Q: What does r²SCAN give for Hf3Os4Sn (P4/mmm)?
A: The unit cell volume is 135.5 Å³, the number of atoms in the cell is 8 and the volume per atom is 16.94 Å³.

Q: What does r2SCAN+D4 give for Hg$_{2}$ScBr$_{5}$ (C2/m, monoclinic)?
A: The unit cell volume is 986.6 Å³ and the number of formula units Z is 4.

Task: estimate the rigid-ion Morse (force field) result for ZrSiO$_{4}$ (P321, trigonal).
Answer: unit cell volume 256.0 Å³ and number of formula units Z 2

Task: estimate the r²SCAN result for Al2NP (P3m1).
Answer: unit cell volume 59.76 Å³ and number of formula units Z 1

Q: What does r²SCAN give for CdIn$_{7}$Ga$_{2}$ON$_{9}$ (P1, triclinic)?
A: The unit cell volume is 294.2 Å³, the number of atoms in the cell is 20 and the volume per atom is 14.71 Å³.

Task: estimate the GGA-PBEsol result for AlInGaBSbAs$_{3}$ (Pm, monoclinic).
Answer: unit cell volume (Z = 1) 182.0 Å³

Task: estimate the r²SCAN result for RbLuBeF$_{6}$ (P2$_{1}$/m, monoclinic).
Answer: unit cell volume 239.4 Å³ and number of formula units Z 2

Q: What does MACE-MPA-0 (machine-learned potential) give for Sr$_{2}$Ir$_{2}$SnSi (P4mm, tetragonal)?
A: The unit cell volume is 146.3 Å³, the number of formula units Z is 1 and the volume per atom is 24.39 Å³.

Q: What does r²SCAN give for Pb$_{2}$FeWO$_{6}$ (Fm$\bar{3}$m, cubic)?
A: The unit cell volume is 506.8 Å³ and the number of formula units Z is 4.

Task: estimate the BEEF-vdW result for HfPdCu (I4mm, tetragonal).
Answer: unit cell volume (6 atoms) 98.86 Å³

Task: estimate the r²SCAN result for LiMoO$_{3}$ (R3c, rhombohedral).
Answer: unit cell volume (hexagonal axes, 30 atoms) 307.2 Å³ and volume per atom 10.24 Å³

Q: What does r2SCAN+rVV10 give for NbRuS4 (Imm2)?
A: The unit cell volume is 442.1 Å³ and the number of formula units Z is 4.

Q: What does LDA give for Zr$_{3}$S$_{5}$Te (P31m, trigonal)?
A: The unit cell volume (9 atoms) is 206.2 Å³.

Q: What does GGA-PBEsol give for LiAgB2Se4 (I-4)?
A: The unit cell volume is 288.2 Å³ and the number of formula units Z is 2.

Task: estimate the TPSS result for VRu$_{3}$ (Pm$\bar{3}$m, cubic).
Answer: unit cell volume 53.89 Å³ and number of formula units Z 1

Task: estimate the MACE-MPA-0 (machine-learned potential) result for Zn$_{4}$SnGeSi$_{2}$N$_{8}$ (P1, triclinic).
Answer: unit cell volume 187.9 Å³, number of formula units Z 1 and volume per atom 11.74 Å³

Q: What does PET-OMat-S (machine-learned potential) give for BiGaSeO$_{6}$ (P312, trigonal)?
A: The unit cell volume (Z = 1) is 112.3 Å³ and the volume per atom is 12.47 Å³.

Q: What does MACE-MPA-0 (machine-learned potential) give for Sr$_{2}$SnTiO$_{6}$ (P4/mmm, tetragonal)?
A: The unit cell volume is 130.1 Å³ and the number of formula units Z is 1.

Task: estimate the SCAN result for LaBi$_{2}$O$_{4}$I (P4/mmm, tetragonal).
Answer: unit cell volume (Z = 1) 156.2 Å³ and volume per atom 19.52 Å³

Task: estimate the r²SCAN result for NiSnAs (Pmn2$_{1}$, orthorhombic).
Answer: unit cell volume 109.7 Å³, number of atoms in the cell 6 and volume per atom 18.28 Å³

Task: estimate the GGA-PBEsol result for Sr2PNbO6 (P4/mmm).
Answer: unit cell volume 126.4 Å³ and number of formula units Z 1

Q: What does r²SCAN give for Er$_{2}$LuC$_{2}$ (C2/m, monoclinic)?
A: The unit cell volume (Z = 4) is 382.2 Å³ and the volume per atom is 19.11 Å³.

Task: estimate the PBE+U result for K$_{3}$PdCoO$_{4}$ (Cmcm, orthorhombic).
Answer: unit cell volume (Z = 4) 639.7 Å³

Q: What does GGA-PBEsol give for Sn$_{3}$N$_{4}$ (I$\bar{4}$3d, cubic)?
A: The unit cell volume is 409.5 Å³ and the number of atoms in the cell is 28.

Task: estimate the r²SCAN result for RbMo3Se3 (P63/m, hexagonal).
Answer: unit cell volume (Z = 2) 345.5 Å³ and volume per atom 24.68 Å³

Task: estimate the BEEF-vdW result for CaAu$_{2}$InS$_{4}$ (I$\bar{4}$2m, tetragonal).
Answer: unit cell volume 365.1 Å³, number of atoms in the cell 16 and volume per atom 22.82 Å³

Q: What does GGA-PBEsol give for ordered PtPdGe$_{0.5}$Si$_{1.5}$ (Pm, monoclinic)?
A: The unit cell volume is 122.1 Å³ and the number of atoms in the cell is 8.

Task: estimate the GGA-PBE result for α-CsPbI$_{3}$ (Pm$\bar{3}$m, cubic).
Answer: unit cell volume 263.0 Å³ and number of atoms in the cell 5

Q: What does GGA-PBE give for ZnRuPBi (R3m, rhombohedral)?
A: The unit cell volume (hexagonal axes) is 241.5 Å³ and the number of atoms in the cell is 12.

Q: What does r2SCAN+rVV10 give for KSrSb (P6$_{3}$/mmc, hexagonal)?
A: The unit cell volume (Z = 2) is 207.7 Å³.

Task: estimate the PET-OMat-S+D3(BJ) (machine-learned potential) result for In2GaAlSb2P2 (P1).
Answer: unit cell volume 214.2 Å³, number of formula units Z 1 and volume per atom 26.78 Å³

Task: estimate the HSE result for KAuSe (Cmcm, orthorhombic).
Answer: unit cell volume (Z = 4) 379.0 Å³